Within r²SCAN, Hf6NS in R-3 (remark: metallic, and in good metals electrons carry most of the heat) is found to have a B/G of 1.96, a longitudinal elastic wave velocity (v_l) of 4.36 km/s, a transverse elastic wave velocity v_t of 2.41 km/s, a Debye-averaged speed of sound of 2.68 km/s, a Debye temperature of 299 K and a lower limit of lattice thermal conductivity of 0.72 W m⁻¹ K⁻¹.

Within r²SCAN, La2Al17 in R-3m (remark: metallic, and in good metals electrons carry most of the heat) is found to have a B/G of 2.60, a longitudinal elastic wave velocity (v_l) of 5.91 km/s, a transverse elastic wave velocity v_t of 2.98 km/s, a Debye-averaged speed of sound of 3.34 km/s, a Debye temperature of 377 K and a lower limit of lattice thermal conductivity of 0.95 W m⁻¹ K⁻¹.

AsMnS4 in C2/m was studied in r²SCAN+rVV10 (remark: metallic, and in good metals electrons carry most of the heat), where its B/G equals 1.54, its longitudinal elastic wave velocity (v_l) equals 4.54 km/s, its transverse elastic wave velocity v_t equals 2.68 km/s, its Debye-averaged speed of sound equals 2.97 km/s, its Debye temperature equals 330 K and its lower limit of lattice thermal conductivity equals 0.77 W m⁻¹ K⁻¹.

Sc4RhIn3 in P4/mmm was studied in r²SCAN (remark: metallic, and in good metals electrons carry most of the heat), where its B/G equals 2.04, its longitudinal elastic wave velocity (v_l) equals 4.67 km/s, its transverse elastic wave velocity v_t equals 2.54 km/s, its Debye-averaged speed of sound equals 2.84 km/s, its Debye temperature equals 306 K and its lower limit of lattice thermal conductivity equals 0.71 W m⁻¹ K⁻¹.

Ti4IrS8 in C2/m was studied in r²SCAN (remark: metallic, and in good metals electrons carry most of the heat), where its B/G equals 1.54, its longitudinal elastic wave velocity (v_l) equals 5.86 km/s, its transverse elastic wave velocity v_t equals 3.46 km/s, its Debye-averaged speed of sound equals 3.83 km/s, its Debye temperature equals 438 K and its lower limit of lattice thermal conductivity equals 1.0 W m⁻¹ K⁻¹.

Sr5Ga4 in C2/m was studied in r²SCAN (remark: metallic, and in good metals electrons carry most of the heat), where its B/G equals 1.72, its longitudinal elastic wave velocity (v_l) equals 3.36 km/s, its transverse elastic wave velocity v_t equals 1.92 km/s, its Debye-averaged speed of sound equals 2.13 km/s, its Debye temperature equals 199 K and its lower limit of lattice thermal conductivity equals 0.39 W m⁻¹ K⁻¹.

Within r²SCAN+rVV10, BaPdTe in I41md is found to have a B/G of 2.34, a longitudinal elastic wave velocity (v_l) of 3.63 km/s, a transverse elastic wave velocity v_t of 1.90 km/s, a Debye-averaged speed of sound of 2.12 km/s, a Debye temperature of 205 K and a lower limit of lattice thermal conductivity of 0.44 W m⁻¹ K⁻¹.

NiO3Pd in Imm2 was studied in r²SCAN+U, where its B/G equals 2.40, its longitudinal elastic wave velocity (v_l) equals 6.18 km/s, its transverse elastic wave velocity v_t equals 3.20 km/s, its Debye-averaged speed of sound equals 3.58 km/s, its Debye temperature equals 480 K and its lower limit of lattice thermal conductivity equals 1.4 W m⁻¹ K⁻¹.

Within r²SCAN, AcHLiN in P4/nmm is found to have a B/G of 1.53, a longitudinal elastic wave velocity (v_l) of 4.26 km/s, a transverse elastic wave velocity v_t of 2.52 km/s, a Debye-averaged speed of sound of 2.79 km/s, a Debye temperature of 341 K and a lower limit of lattice thermal conductivity of 0.87 W m⁻¹ K⁻¹.

F3In2 in P-1 was studied in r²SCAN, where its B/G equals 2.44, its longitudinal elastic wave velocity (v_l) equals 3.12 km/s, its transverse elastic wave velocity v_t equals 1.61 km/s, its Debye-averaged speed of sound equals 1.80 km/s, its Debye temperature equals 203 K and its lower limit of lattice thermal conductivity equals 0.51 W m⁻¹ K⁻¹.

Within r²SCAN, RhScTe in F-43m is found to have a B/G of 2.31, a longitudinal elastic wave velocity (v_l) of 5.07 km/s, a transverse elastic wave velocity v_t of 2.65 km/s, a Debye-averaged speed of sound of 2.97 km/s, a Debye temperature of 322 K and a lower limit of lattice thermal conductivity of 0.77 W m⁻¹ K⁻¹.

manganese phosphorus triselenide in R-3 was studied in r²SCAN+rVV10, where its B/G equals 1.64, its longitudinal elastic wave velocity (v_l) equals 3.42 km/s, its transverse elastic wave velocity v_t equals 1.98 km/s, its Debye-averaged speed of sound equals 2.20 km/s, its Debye temperature equals 229 K and its lower limit of lattice thermal conductivity equals 0.50 W m⁻¹ K⁻¹.

Within r²SCAN, Hf2NbZn6 in P6/mmm (remark: metallic, and in good metals electrons carry most of the heat) is found to have a B/G of 1.56, a longitudinal elastic wave velocity (v_l) of 4.99 km/s, a transverse elastic wave velocity v_t of 2.93 km/s, a Debye-averaged speed of sound of 3.25 km/s, a Debye temperature of 383 K and a lower limit of lattice thermal conductivity of 0.95 W m⁻¹ K⁻¹.

Within r²SCAN, indium metaphosphate in Cc is found to have a B/G of 1.40, a longitudinal elastic wave velocity (v_l) of 5.37 km/s, a transverse elastic wave velocity v_t of 3.25 km/s, a Debye-averaged speed of sound of 3.59 km/s, a Debye temperature of 451 K and a lower limit of lattice thermal conductivity of 1.2 W m⁻¹ K⁻¹.

Within r²SCAN+rVV10, barium hexafluoroarsenate in P-1 is found to have a B/G of 1.63, a longitudinal elastic wave velocity (v_l) of 3.23 km/s, a transverse elastic wave velocity v_t of 1.88 km/s, a Debye-averaged speed of sound of 2.09 km/s, a Debye temperature of 264 K and a lower limit of lattice thermal conductivity of 0.70 W m⁻¹ K⁻¹.

Within r²SCAN, Ca3CuON2 in P4/mmm (remark: metallic, and in good metals electrons carry most of the heat) is found to have a B/G of 1.73, a longitudinal elastic wave velocity (v_l) of 6.97 km/s, a transverse elastic wave velocity v_t of 3.98 km/s, a Debye-averaged speed of sound of 4.42 km/s, a Debye temperature of 536 K and a lower limit of lattice thermal conductivity of 1.4 W m⁻¹ K⁻¹.

Within r²SCAN, In8PtSc2 in P4/mmm (remark: metallic, and in good metals electrons carry most of the heat) is found to have a B/G of 2.97, a longitudinal elastic wave velocity (v_l) of 3.62 km/s, a transverse elastic wave velocity v_t of 1.75 km/s, a Debye-averaged speed of sound of 1.96 km/s, a Debye temperature of 207 K and a lower limit of lattice thermal conductivity of 0.50 W m⁻¹ K⁻¹.

Within r²SCAN, F5Sr2 in Ibam (remark: metallic, and in good metals electrons carry most of the heat) is found to have a B/G of 1.95, a longitudinal elastic wave velocity (v_l) of 5.25 km/s, a transverse elastic wave velocity v_t of 2.90 km/s, a Debye-averaged speed of sound of 3.23 km/s, a Debye temperature of 399 K and a lower limit of lattice thermal conductivity of 1.1 W m⁻¹ K⁻¹.

Zr6AgBi2 in P-62m was studied in r²SCAN (remark: metallic, and in good metals electrons carry most of the heat), where its B/G equals 2.12, its longitudinal elastic wave velocity (v_l) equals 4.55 km/s, its transverse elastic wave velocity v_t equals 2.45 km/s, its Debye-averaged speed of sound equals 2.73 km/s, its Debye temperature equals 286 K and its lower limit of lattice thermal conductivity equals 0.65 W m⁻¹ K⁻¹.

Mo2Ru5SiB2 in P4/mbm was studied in r²SCAN (remark: metallic, and in good metals electrons carry most of the heat), where its B/G equals 1.73, its longitudinal elastic wave velocity (v_l) equals 7.40 km/s, its transverse elastic wave velocity v_t equals 4.23 km/s, its Debye-averaged speed of sound equals 4.70 km/s, its Debye temperature equals 609 K and its lower limit of lattice thermal conductivity equals 1.7 W m⁻¹ K⁻¹.

Sc6PdAs2S3 in C2/m was studied in r²SCAN (remark: metallic, and in good metals electrons carry most of the heat), where its B/G equals 1.79, its longitudinal elastic wave velocity (v_l) equals 6.08 km/s, its transverse elastic wave velocity v_t equals 3.44 km/s, its Debye-averaged speed of sound equals 3.82 km/s, its Debye temperature equals 426 K and its lower limit of lattice thermal conductivity equals 1.0 W m⁻¹ K⁻¹.

Al2RuSc in P2_1/m was studied in r²SCAN (remark: metallic, and in good metals electrons carry most of the heat), where its B/G equals 2.36, its longitudinal elastic wave velocity (v_l) equals 6.13 km/s, its transverse elastic wave velocity v_t equals 3.19 km/s, its Debye-averaged speed of sound equals 3.57 km/s, its Debye temperature equals 416 K and its lower limit of lattice thermal conductivity equals 1.1 W m⁻¹ K⁻¹.

anti-K2NiF4-type OSb2Sr4 was studied in r²SCAN+rVV10, where its B/G equals 1.48, its longitudinal elastic wave velocity (v_l) equals 4.25 km/s, its transverse elastic wave velocity v_t equals 2.53 km/s, its Debye-averaged speed of sound equals 2.80 km/s, its Debye temperature equals 268 K and its lower limit of lattice thermal conductivity equals 0.53 W m⁻¹ K⁻¹.

Within r²SCAN, Cu3FeSe4 in P-43m (remark: metallic, and in good metals electrons carry most of the heat) is found to have a B/G of 1.92, a longitudinal elastic wave velocity (v_l) of 3.28 km/s, a transverse elastic wave velocity v_t of 1.82 km/s, a Debye-averaged speed of sound of 2.02 km/s, a Debye temperature of 218 K and a lower limit of lattice thermal conductivity of 0.50 W m⁻¹ K⁻¹.

AgCa2Pt3Zn4 in P-4m2 was studied in r²SCAN (remark: metallic, and in good metals electrons carry most of the heat), where its B/G equals 4.27, its longitudinal elastic wave velocity (v_l) equals 3.72 km/s, its transverse elastic wave velocity v_t equals 1.57 km/s, its Debye-averaged speed of sound equals 1.78 km/s, its Debye temperature equals 199 K and its lower limit of lattice thermal conductivity equals 0.54 W m⁻¹ K⁻¹.

AgFe2Sc8 in Imm2 was studied in r²SCAN (remark: metallic, and in good metals electrons carry most of the heat), where its B/G equals 2.34, its longitudinal elastic wave velocity (v_l) equals 4.96 km/s, its transverse elastic wave velocity v_t equals 2.59 km/s, its Debye-averaged speed of sound equals 2.89 km/s, its Debye temperature equals 313 K and its lower limit of lattice thermal conductivity equals 0.74 W m⁻¹ K⁻¹.

Within r²SCAN+rVV10, defect chalcopyrite cadmium gallium selenide is found to have a B/G of 1.92, a longitudinal elastic wave velocity (v_l) of 3.63 km/s, a transverse elastic wave velocity v_t of 2.02 km/s, a Debye-averaged speed of sound of 2.25 km/s, a Debye temperature of 227 K and a lower limit of lattice thermal conductivity of 0.49 W m⁻¹ K⁻¹.

Within r²SCAN, FeNi9Pt2 in P4/mmm (remark: metallic, and in good metals electrons carry most of the heat) is found to have a B/G of 2.27, a longitudinal elastic wave velocity (v_l) of 5.47 km/s, a transverse elastic wave velocity v_t of 2.89 km/s, a Debye-averaged speed of sound of 3.23 km/s, a Debye temperature of 425 K and a lower limit of lattice thermal conductivity of 1.2 W m⁻¹ K⁻¹.

Within r²SCAN, V4ZnC2As in P-6m2 (remark: metallic, and in good metals electrons carry most of the heat) is found to have a B/G of 1.52, a longitudinal elastic wave velocity (v_l) of 7.28 km/s, a transverse elastic wave velocity v_t of 4.32 km/s, a Debye-averaged speed of sound of 4.78 km/s, a Debye temperature of 624 K and a lower limit of lattice thermal conductivity of 1.7 W m⁻¹ K⁻¹.

C3H3NO2S2 in P2_1/c was studied in r²SCAN+rVV10, where its B/G equals 2.06, its longitudinal elastic wave velocity (v_l) equals 3.81 km/s, its transverse elastic wave velocity v_t equals 2.07 km/s, its Debye-averaged speed of sound equals 2.31 km/s, its Debye temperature equals 302 K and its lower limit of lattice thermal conductivity equals 0.86 W m⁻¹ K⁻¹.

Within r²SCAN, ordered TiFeCoGa0.5Al0.5 in P-4m2 is found to have a B/G of 1.46, a longitudinal elastic wave velocity (v_l) of 7.39 km/s, a transverse elastic wave velocity v_t of 4.42 km/s, a Debye-averaged speed of sound of 4.89 km/s, a Debye temperature of 638 K and a lower limit of lattice thermal conductivity of 1.7 W m⁻¹ K⁻¹.

ordered ScPtGa0.5Al1.5 in Cm was studied in r²SCAN (remark: metallic, and in good metals electrons carry most of the heat), where its B/G equals 1.98, its longitudinal elastic wave velocity (v_l) equals 5.25 km/s, its transverse elastic wave velocity v_t equals 2.88 km/s, its Debye-averaged speed of sound equals 3.22 km/s, its Debye temperature equals 371 K and its lower limit of lattice thermal conductivity equals 0.92 W m⁻¹ K⁻¹.